FeGa2NiPt2Ti2 in P-4m2 by r2SCAN => elastic constant (C11) 282 GPa, elastic constant (C12) 105 GPa, elastic constant (C13) 177 GPa, elastic constant (C33) 209 GPa, elastic constant (C44) 84.6 GPa, elastic constant (C66) 16.8 GPa
Ca2MnO6Pt in C2/m by r2SCAN+U => elastic constant (C44) 68.8 GPa, elastic constant (C55) 103 GPa, elastic constant (C66) 25.6 GPa, elastic constant (C15) 27.0 GPa, elastic constant (C25) -28.2 GPa, elastic constant (C35) -33.7 GPa
Ca2O4Si in P21/m by r2SCAN => elastic constant (C46) -6.2 GPa
sidorenkite (CMnNa3O7P) by r2SCAN+U => elastic constant (C46) -0.3 GPa
Cu3SeTaTe3 in R3m by r2SCAN+rVV10 => elastic constant (C11) 78.6 GPa, elastic constant (C12) 25.2 GPa, elastic constant (C13) 20.1 GPa, elastic constant (C33) 65.7 GPa, elastic constant (C44) 24.0 GPa, elastic constant (C14) 0.7 GPa
AgBiO2 in P21/m by r2SCAN+rVV10 => elastic constant (C11) 46.8 GPa, elastic constant (C12) 27.6 GPa, elastic constant (C13) 34.4 GPa, elastic constant (C22) 121 GPa, elastic constant (C23) 37.8 GPa, elastic constant (C33) 84.0 GPa
Gd2GeO5 in C2/c by r2SCAN => elastic constant (C46) 13.6 GPa
Co2MgS4 in Fd-3m by r2SCAN => elastic constant (C11) 147 GPa, elastic constant (C12) 86.6 GPa, elastic constant (C44) 62.6 GPa